Calculated properties

orthorhombic Er2SiO4Se [Pbcm, no. 57], at 600 K; DFT (r2SCAN); cubic anharmonic force as a percentage of the harmonic force at classical thermal displacements 20; four-phonon scattering as a percentage of all scattering of heat-carrying phonons 9; off-diagonal contribution to lattice thermal conductivity in percent 24
cubic NbIrSn [F-43m, no. 216], at 300 K; DFT (r2SCAN); cubic anharmonic force as a percentage of the harmonic force at classical thermal displacements 12; four-phonon scattering as a percentage of all scattering of heat-carrying phonons 4; off-diagonal contribution to lattice thermal conductivity in percent 0.00
monoclinic VB2O4 [C2/c, no. 15], at 600 K; r2SCAN+U; cubic anharmonic force as a percentage of the harmonic force at classical thermal displacements 15; four-phonon scattering as a percentage of all scattering of heat-carrying phonons 5; off-diagonal contribution to lattice thermal conductivity in percent 4
monoclinic MgMnP4O12 [C2/c, no. 15], at 300 K; r2SCAN+U; cubic anharmonic force as a percentage of the harmonic force at classical thermal displacements 13
monoclinic potassium bismuth double tungstate [C2/c, no. 15], at 300 K; DFT (r2SCAN); cubic anharmonic force as a percentage of the harmonic force at classical thermal displacements 15; four-phonon scattering as a percentage of all scattering of heat-carrying phonons 13; off-diagonal contribution to lattice thermal conductivity in percent 27
AlCrW2O8 [P2/c], at 600 K; r2SCAN+U; cubic anharmonic force as a percentage of the harmonic force at classical thermal displacements 20; four-phonon scattering as a percentage of all scattering of heat-carrying phonons 6; off-diagonal contribution to lattice thermal conductivity in percent 15
chalcopyrite Ga0.5Al0.5As, at 300 K; DFT (r2SCAN); cubic anharmonic force as a percentage of the harmonic force at classical thermal displacements 16; four-phonon scattering as a percentage of all scattering of heat-carrying phonons 9; off-diagonal contribution to lattice thermal conductivity in percent 1
rhombohedral RbLuS2 [R-3m, no. 166], at 600 K; r2SCAN+rVV10; cubic anharmonic force as a percentage of the harmonic force at classical thermal displacements 28; four-phonon scattering as a percentage of all scattering of heat-carrying phonons 20; off-diagonal contribution to lattice thermal conductivity in percent 4
monoclinic diyttrium trichloride [C2/m, no. 12], at 600 K; r2SCAN+rVV10; cubic anharmonic force as a percentage of the harmonic force at classical thermal displacements 28; four-phonon scattering as a percentage of all scattering of heat-carrying phonons 12; off-diagonal contribution to lattice thermal conductivity in percent 9
MgRh2SnO6 [R3], at 600 K; DFT (r2SCAN); cubic anharmonic force as a percentage of the harmonic force at classical thermal displacements 19; four-phonon scattering as a percentage of all scattering of heat-carrying phonons 5; off-diagonal contribution to lattice thermal conductivity in percent 2
monoclinic Cu2ZnSiSe3S [Cm, no. 8], at 300 K; DFT (r2SCAN); cubic anharmonic force as a percentage of the harmonic force at classical thermal displacements 21; four-phonon scattering as a percentage of all scattering of heat-carrying phonons 11; off-diagonal contribution to lattice thermal conductivity in percent 2
Ni3TeO6 [R3], at 300 K; r2SCAN+U; cubic anharmonic force as a percentage of the harmonic force at classical thermal displacements 14; four-phonon scattering as a percentage of all scattering of heat-carrying phonons 3; off-diagonal contribution to lattice thermal conductivity in percent 1